Within GGA-PBEsol, In3SbAs2 [I-4m2] is found to have a formation energy of -0.1 eV per atom.
cristobalite-type boron arsenate [I-4] was studied in r²SCAN, where its formation energy equals -1.8 eV per atom.
Sc3ZrSi8 [Pmm2] was studied in r²SCAN, where its formation energy equals -0.6 eV per atom.
Within r²SCAN, CsZnInCl6 [P312] is found to have a formation energy of -1.6 eV per atom.
Within r²SCAN, Ga7Ti32N24S [P-6m2] (no spin) is found to have a formation energy of -1.6 eV per atom.
Within r²SCAN, LaGdZn2Sb2O2 [P4mm] is found to have a formation energy of -1.9 eV per atom.
Within r²SCAN, Er3CuGeS7 [P6_3] is found to have a formation energy of -1.7 eV per atom.
HfZrMn4 [F-43m] was studied in AM05 (remark: doubtful: it includes the strain energy of another functional's geometry), where its formation energy equals -0.3 eV per atom.
BaI2·2H2O [C2/c] was studied in r²SCAN, where its formation energy equals -1.4 eV per atom. In experiments on it, the formation enthalpy is -1218 kJ/mol for BaI2(H2O)2, or -1.403 eV/atom (monoclinic, 298 K).
Within AM05, K4Si23 [Pm-3n] is found to have a formation energy of 0.0 eV per atom.
Within r2SCAN+rVV10, Sc2Co3Si [P6_3/mmc] (spin-paired calculation) is found to have a formation energy of -0.5 eV per atom.
Within r²SCAN, Sr2Ir3InSn4 [P-4m2] is found to have a formation energy of -0.4 eV per atom.